DFT-r2SCAN run on TiTa2Mo (P4/mmm) finished: crystallographic density D_x = 12.22 g cm⁻³, mean nearest-neighbour distance = 2.788 angstrom, a = 3.226 angstrom, lattice parameter c = 6.603 angstrom, shortest Mo–X distance (X any atom) = 2.759 angstrom
DFT-r2SCAN run on Sc2FeIr5B2 (P4/mbm) finished: elastic shear modulus = 117 GPa, tensile modulus = 304 GPa